compound & space group & system & functional & remark & result \\
\hline
tetragonal MoPt$_{14}$Cu & P4/mmm & - & r2SCAN & - & closest Mo–Pt contact distance 2.73 Å; shortest Pt–Pt distance 2.73 Å; closest Pt–Cu contact distance 2.74 Å \\
tetragonal RbAlF$_4$(100)/monoclinic HfS$_3$(001) interface & - & - & r2SCAN+rVV10 with HSE06 band edges & - & valence band offset (RbAlF$_4$ relative to HfS$_3$) -3.16 eV; conduction band offset (RbAlF$_4$ relative to HfS$_3$) 4.56 eV \\
monoclinic Ag$_2$HgSnS$_3$Se & Cm & - & BEEF-vdW & without LO-TO splitting & top zone-centre optical mode 302 cm^-1 \\
monoclinic BaSrSb$_2$As$_2$ & Pm & - & r2SCAN+rVV10 & - & magnitude of the Sr quadrupole coupling constant 4.54 MHz; position of the highest-frequency peak in the strontium NQR spectrum 0.696 MHz \\
TeSe$_2$ & - & sulfur dopant on a selenium site (SSe) in a sheet, on 1 of 24 sublattice sites & HSE06 & - & valence band maximum below the vacuum level 6.04 eV \\
I4/mmm WSi2(101) on I-42d AgGaTe2(110) & - & - & r2SCAN+rVV10 & - & shortest interfacial contact distance 2.47 Å; dipole-induced potential shift at the interface 0.83 eV \\
Ba10Ge7O3 & P-6m2 & - & r2SCAN & - & R(450 nm) 35 %; R(550 nm) 35 %; R(633 nm) 28 %; R(650 nm) 28 % \\
Ir3Te4 & R-3m & - & PBEsol & - & electronic density of states near the Fermi level (within about 0.2 eV) 0.841 states/eV per atom \\
orthorhombic Eu$_2$InSbO$_7$ & Imma & - & r2SCAN shifted to the HSE06 gap & - & computed E$_{onset}$ − E$_g$ 0.18 eV; direct absorption edge (α = 10 μm⁻¹) 3.13 eV; direct optical absorption coefficient α at λ = 589 nm 0.00 per μm; η$_{max}$ of an ideal 0.5 μm thick solar cell (direct transitions only) 6.6 % \\
triclinic RbFeSbF$_6$ & P1 & - & r2SCAN+U & - & electron effective mass m$_e$* (5° off the b-axis) 2.0 m0; electron effective mass at 25° from the normal to the ab plane 4.2 m0; m$_e$* at 24° from the (100) plane normal 5.1 m0 \\
rhombohedral AuScO$_2$ & R-3m & - & r2SCAN+D3(BJ) & - & formation energy per atom -2.45 eV/atom \\
K3In2RhO6 & C2/m & - & r2SCAN & - & conduction-band effective mass along b 0.41 m0; electron effective mass at 8° from the a axis 0.43 m0; electron effective mass at 8° from the normal to the ab plane 0.47 m0 \\
LiAl5S8 & F-43m & - & HSE06, without spin-orbit coupling & - & computed band gap E$_g$ in the photovoltaic cell 3.15 eV \\
cubic SiH$_4$ (silane) & I-43m & under biaxial strain of -0.8% in the (111) plane & optPBE-vdW & doubtful & directionally averaged hole effective mass (harmonic mean) 1.458 m0 \\
HfZrMnRh & P4mm & - & r2SCAN & - & Fermi-level density of states g(E$_F$) in the presence of SOC 0.21 per eV per atom; cohesion energy calculated with SO coupling 5.52 eV/atom \\
C18H4I4N4S4 & P-1 & at 2 GPa & HSE06+D3 & doubtful & electron effective mass 1.23 m0 \\
tetragonal BaSm$_2$Sc$_2$O$_7$ & P4$_2$/mnm & - & r2SCAN & - & B/G 1.89; speed of sound (longitudinal) 6.33 km/s; v$_t$ 3.53 km/s; v$_m$ 3.93 km/s; Debye temperature 485 K; minimum lattice thermal conductivity 1.3 W/m-K \\
tetragonal CuAuMnGeSe$_4$ & I-4 & - & vdW-DF2 & doubtful: the cell and its end members may not have kept one structure & Cu$_2$MnGeSe$_4$–Au$_2$MnGeSe$_4$ mixing energy (I-42m endmembers as reference) 2.092 meV/atom \\
orthorhombic CaMg$_{14}$TiO$_{16}$ & Pmmm & - & r2SCAN & - & mean-field ordering temperature 169 K; paramagnetic Curie–Weiss temperature -160 K; width of the magnon spectrum 46 meV; maximum magnon velocity 30 km/s; velocity of the slowest spin waves 0.81 km/s \\
Sr2Mg(BO3)2 & R-3m & electrons & HSE06 + spin-orbit coupling & - & maximum power factor per unit relaxation time (PF/τ) at 300 K 3.1 ×10¹⁰ W/(m K² s); maximum power factor per unit relaxation time (PF/τ) at 600 K 8.6 ×10¹⁰ W/(m K² s); maximum power factor per unit relaxation time (PF/τ) at 900 K 16 ×10¹⁰ W/(m K² s) \\
orthorhombic Ba$_3$GeAlSn$_2$ & Imm2 & - & PBEsol & - & electronic density of states near the Fermi level (within about 0.2 eV) 0.507 states/eV per atom; G$_H$ 20.53 GPa; Hill-averaged Young's modulus 51.43 GPa; VRH Poisson's ratio 0.253; v$_L$ (polycrystal) 3.421 km/s; isotropic aggregate V$_S$ 1.969 km/s \\
orthorhombic KUCuS$_3$ & Cmcm & - & PBEsol & - & formation energy per atom -1.18 eV/atom \\
orthorhombic Ba$_2$CaBi$_2$ & Cmc2$_1$ & barium self-interstitial (Ba$_\text{i}$) & r2SCAN+rVV10 with HSE06 band edges & further charges may be stable & unpaired-spin count for q = +2 0.00; unpaired-spin count for q = +1 1 \\
SrPbCu2Sb2 & P-3m1 & - & PBEsol & - & c$_{33}$ 61.93 GPa; c$_{44}$ 30.27 GPa; VRH Poisson's ratio 0.288; v$_L$ (polycrystal) 3.567 km/s; isotropic aggregate V$_S$ 1.947 km/s; Debye temperature (elastic) 222.5 K \\
rhombohedral In$_3$AlO$_6$ & R-3 & aluminum vacancy (VAl), 3a site, fractional coordinates 0, 0, 0, growth limit where the defect forms most readily & r2SCAN with HSE06 band edges & further charges may be stable & defect formation energy at mid-gap 6.46 eV \\
tetragonal Zr$_2$AuZn & I4/mmm & - & r2SCAN & metallic, and in good metals electrons carry most of the heat & electronic contribution to the thermal conductivity (WF law, PBEsol, 300 K) 30 W/m-K; B/G 3.61; speed of sound (longitudinal) 4.04 km/s; v$_t$ 1.82 km/s; v$_m$ 2.05 km/s; Debye temperature 228 K; minimum lattice thermal conductivity 0.60 W/m-K \\
CsTlPuCl6 & Cc & - & r2SCAN+U & - & μ_Pu 3.86 μB \\
rhombohedral Li$_3$Mn$_3$VS$_8$ & R-3m & - & r2SCAN & - & J$_s$ 0.59 T; electron spin polarisation at ε$_F$ 100 % \\
triclinic La$_3$Y$_5$O$_{12}$ & P1 & - & r2SCAN & - & formation energy per atom -3.77 eV/atom \\
hexagonal LaPtTe & P-6m2 & - & rev-vdW-DF2 & - & lowest q = 0 optical phonon frequency ν$_{opt}$ (minus sign if imaginary) -44.85 cm^-1 \\
tetragonal Mg$_2$Rh$_2$PdZn$_5$ & P4/mbm & - & r2SCAN & - & hyperbolic window width 0.00 eV; mean imaginary part of the interband dielectric function from 800 to 2500 nm 38 \\
monoclinic Sc$_4$Ni$_3$Pt$_2$ & C2/m & - & r2SCAN & - & R(450 nm) 48 %; R(550 nm) 46 %; R(633 nm) 48 %; R(650 nm) 49 % \\